Calculated properties

MgFe11O18 (space group P1); r2SCAN+U shifted to the HSE06 gap; n (λ = 589 nm, E at 44° to a): 2.10; real part of the refractive index at 589 nm with the electric field 35° off the b axis: 2.25; refractive index at 48° from [001] at a wavelength of 589 nm: 2.37
NiRuAs4 (space group P2/m); r²SCAN; C11: 248 GPa; C12: 137 GPa; C13: 64.7 GPa; C22: 139 GPa; C23: 79.0 GPa; C33: 309 GPa
CsHoZnTe3 (space group Cmcm), manganese dopant on a zinc site (Mn(Zn)); r2SCAN+rVV10 with HSE06 band edges; no. of unpaired electrons for defect charge 0: 5; no. of unpaired electrons for defect charge -1: 4
Sc2TeS2 (space group Immm); r2SCAN+rVV10; electron density-of-states effective mass: 1.1 mₑ; NC (300 K): 2.9e+19 per cm³; energy separation between the two lowest conduction bands: 0.42 eV; effective mass (holes): 0.31 mₑ; valence band DOS mass: 0.39 mₑ; effective density of states for holes at room temperature: 6.1e+18 per cm³
GeSb2Te4(0001) (R-3m)/BaMg2Bi2(0001) (P-3m1); r2SCAN+rVV10; work of interfacial separation: 0.430 J m-2; minimum atom–atom distance between film and substrate: 3.01 Å
C18H22N2O6 (space group C2); r2SCAN+rVV10; energy above the ground-state hull: 208 meV atom⁻¹; cohesive energy: 4.80 eV atom⁻¹; density: 1.39 g/cm^3
C6H4BCl3N2Se (space group C2/m), at 3 GPa; r2SCAN+D3(BJ); theoretical E_gap: 1.4 eV
Cd2HgZnTe4 (space group P3m1), +2.25% shear strain between [0001] and [11-20]; HSE; theoretical min. direct gap: 0.974 eV; elastic strain energy: 0.738 meV atom⁻¹; shear stress: 0.311 GPa